{"compound": "SrGeP", "space_group": "P4/nmm", "method": "MACE-MPA-0 (machine-learned potential)", "unit-cell volume (6 atoms) [Å³]": 160.7}
{"compound": "WMoIrRh", "space_group": "Pmmm", "method": "OFR2", "volume of the unit cell [Å³]": 58.26, "number of atoms in the cell": 4}
{"compound": "NbW4C5", "space_group": "P-6m2", "method": "DFT (PBE)", "volume of the conventional unit cell [Å³]": 106.3, "number of formula units Z": 1, "volume per atom [Å³]": 10.63}
{"compound": "NaCl-type copper(I) chloride", "method": "PBE+D3(BJ)+U", "unit cell volume [Å³]": 128.4, "number of atoms in the cell": 8}
{"compound": "Cu3AuPd6", "space_group": "C2", "method": "SevenNet-l3i5 (machine-learned potential)", "conventional cell volume [Å³]": 295.4, "number of formula units Z": 2, "volume per atom [Å³]": 14.77}
{"compound": "mitrofanovite Pt3Te4", "space_group": "R-3m", "method": "DFT (PBE)", "cell volume (hexagonal axes) [Å³]": 518.8, "number of formula units Z": 3, "volume per atom [Å³]": 24.71}
{"compound": "MgHfIr2", "space_group": "Fm-3m", "method": "DFT (PBEsol)", "unit cell volume [Å³]": 251.8, "number of formula units Z": 4}
{"compound": "Ca2SnSb2", "space_group": "Immm", "method": "optB86b-vdW", "cell volume V [Å³]": 290.6, "number of formula units Z": 2, "volume per atom [Å³]": 29.06}
{"compound": "In4SSeTe4", "space_group": "Pm", "method": "DFT (LDA)", "volume of the conventional unit cell (10 atoms) [Å³]": 269.6}
{"compound": "rock-salt rubidium iodide", "method": "DFT (PBEsol)", "cell volume V (8 atoms) [Å³]": 387.9}
{"compound": "SrLa2Cr2O7", "space_group": "I4/mmm", "method": "PBE+U", "volume of the conventional unit cell [Å³]": 316.6, "number of formula units Z": 2}
{"compound": "HfTi2SiO8", "space_group": "Cmmm", "method": "DFT (PBEsol)", "volume of the unit cell (Z = 2) [Å³]": 244.2, "volume per atom [Å³]": 10.18}